Calculated properties

[SevenNet-l3i5 (machine-learned potential)] Pd2RuIrGe2 (P-6m2): unit cell volume (6 atoms) = 88.54 Å³
[MACE-MPA-0+D3(BJ) (machine-learned potential)] YGaO2S (P4mm): unit cell volume = 76.53 Å³, number of atoms in the cell = 5, volume per atom = 15.31 Å³
[r2SCAN+D4] La4In5Se13 (Pbam): volume of the unit cell (44 atoms) = 1183 Å³, volume per atom = 26.88 Å³
[GGA-PBEsol] PbZn4Se5 (Imm2): cell volume V = 497.0 Å³, number of formula units Z = 2
[PET-OMAD-S (machine-learned potential)] Zn2GeSiSb3As (P1): unit cell volume (8 atoms) = 208.4 Å³
[HSE] YInRu2O7 (Imma) (remark: not the ground state): cell volume V = 505.9 Å³, number of atoms in the cell = 44, volume per atom = 11.50 Å³
[r2SCAN+rVV10] KTaN2 (Pna2_1): unit cell volume (Z = 4) = 291.2 Å³
[DFT-LDA] WP (P-6m2): cell volume (Z = 1) = 28.27 Å³, volume per atom = 14.14 Å³
[r²SCAN] HfSi (Cmmm): volume of the unit cell = 69.87 Å³, number of atoms in the cell = 4
[GGA-PBEsol] CsKPdO2 (C2/m): volume of the conventional unit cell (Z = 4) = 359.2 Å³
[AM05] SrO6Br2 (C2/c): unit cell volume (36 atoms) = 570.0 Å³, volume per atom = 15.83 Å³
[HSE] HgMg3Se4 (P-43m): conventional cell volume = 216.7 Å³, number of formula units Z = 1
[r2SCAN+rVV10] C13H13BrO3 (Cc): unit cell volume (120 atoms) = 1118 Å³, volume per atom = 9.320 Å³
[r²SCAN] Fe12Mn3Ni (Pm-3m): volume of the unit cell (16 atoms) = 196.4 Å³
[DFT-LDA] ordered In0.5Ga0.5As (Cm): conventional cell volume = 594.7 Å³, number of atoms in the cell = 24
[r2SCAN+U+rVV10] FeCrBr4 (Pc): unit-cell volume (12 atoms) = 310.8 Å³, volume per atom = 25.90 Å³